Simulation summary

According to DFT (r2SCAN), paramelaconite (Cu4O3) (at 300 K) has a lattice thermal conductivity of 15 W/(m K), an isotopically pure lattice thermal conductivity of 16 W/(m K), a lattice thermal conductivity in 100 nm grains of 9.6 W/(m K), a lattice thermal diffusivity of 5.4 mm²/s, an isochoric heat capacity of 2.81 MJ/(m³ K) and a heat capacity weighted anharmonic linewidth percent of frequency of 1.1.

According to DFT (r2SCAN), half-Heusler ZrIrAs (space group F-43m) (at 600 K) has a lattice thermal conductivity of 6.0 W/(m K), an isotopically pure lattice thermal conductivity of 6.0 W/(m K), a lattice thermal conductivity in 100 nm grains of 4.1 W/(m K), a lattice thermal diffusivity of 2.8 mm²/s, an isochoric heat capacity of 2.13 MJ/(m³ K) and a heat capacity weighted anharmonic linewidth percent of frequency of 1.2.

According to DFT (r2SCAN), AgBS2 (space group #122) (at 600 K) has a lattice thermal conductivity (a) of 1.5 W/(m K), a lattice thermal conductivity (b) of 1.5 W/(m K) and a lattice thermal conductivity (c) of 1.3 W/(m K).

At the DFT (r2SCAN) level, Ca3Fe2N4 (space group #44) (at 300 K) shows a lattice thermal conductivity (a) of 3.6 W/(m K), a lattice thermal conductivity (b) of 4.9 W/(m K) and a lattice thermal conductivity (c) of 2.3 W/(m K).

At the DFT (r2SCAN) level, zircon-type LuO4P (at 600 K) shows a lattice thermal conductivity (a) of 6.8 W/(m K), a lattice thermal conductivity (b) of 6.8 W/(m K) and a lattice thermal conductivity (c) of 9.0 W/(m K).

At the r²SCAN+rVV10 level, AsIn3S3 (space group #8) (at 600 K) shows a lattice thermal conductivity of 0.98 W/(m K), an isotopically pure lattice thermal conductivity of 0.98 W/(m K), a lattice thermal conductivity in 100 nm grains of 0.83 W/(m K), a lattice thermal diffusivity of 0.66 mm²/s, an isochoric heat capacity of 1.49 MJ/(m³ K) and a heat capacity weighted anharmonic linewidth percent of frequency of 7.1.

According to DFT (r2SCAN), CrMg2N3 (space group #36) (at 300 K) has a lattice thermal conductivity (a) of 24 W/(m K), a lattice thermal conductivity (b) of 27 W/(m K) and a lattice thermal conductivity (c) of 28 W/(m K).

At the r²SCAN+U level, VSiF6 (space group R-3) (at 300 K) shows a lattice thermal conductivity of 8.8 W/(m K), an isotopically pure lattice thermal conductivity of 8.8 W/(m K), a lattice thermal conductivity in 100 nm grains of 6.2 W/(m K), a lattice thermal diffusivity of 3.3 mm²/s, an isochoric heat capacity of 2.68 MJ/(m³ K) and a heat capacity weighted anharmonic linewidth percent of frequency of 1.5.